Simulation summary

compound, symmetry, theory, remark, result
intermetallic MgCr2Pd9, I4/mmm, PBEsol, not the ground state, net moment per formula unit 4.94 μB
Yb2AlGe2, P4/mbm, r2SCAN, -, total moment μ_tot 0.00 μB per formula unit
IrSF, P42mc, r2SCAN+rVV10, -, magnetic moment per formula unit 0.00 μB
Cs2ZrP2O8, P-3m1, r2SCAN+rVV10, -, total spin moment 0.00 μB/formula unit
UFeAs, Pnma, r2SCAN, the magnetic order is undecided, magnetic moment 1.00 μB/formula unit
Os16CsSi14Sb2, P4/mmm, r2SCAN, -, net magnetic moment 0.00 μB/formula unit
TiZnCu2S2Se2, Ama2, optPBE-vdW, -, magnetic moment 0.25 μB per formula unit
cobalt iridium boride CoIr2B2, R-3m, r2SCAN, -, magnetic moment 1.18 μB/formula unit
Fe2CsSbP, Cmcm, HISS, another spin order may be lower, magnetic moment 5.0 μB/formula unit
intermetallic TiV2Mo, Immm, r2SCAN, -, net moment 0.00 μB/formula unit
intermetallic La3Sn5, Cmcm, PBE, -, total spin moment per formula unit 0.00 μB
thorium hafnium zirconium nitride ThHfZr2N4, R3m, r2SCAN, -, magnetic moment 0.00 μB per formula unit
vanadium(IV) sulfide (VS2), Pa-3, HSE06+D3(BJ), another spin order may be lower, total spin moment 3.0 μB/formula unit
copper scandium aluminum oxide Cu3Sc2AlO6, P6_3/mcm, r2SCAN, -, magnetic moment per formula unit 0.00 μB
calcium magnesium oxide Ca4MgO5, R-3m, r2SCAN+U, -, net moment 0.00 μB/formula unit
Ni3Te2Se4, C2/m, r2SCAN, -, net magnetic moment 0.00 μB/formula unit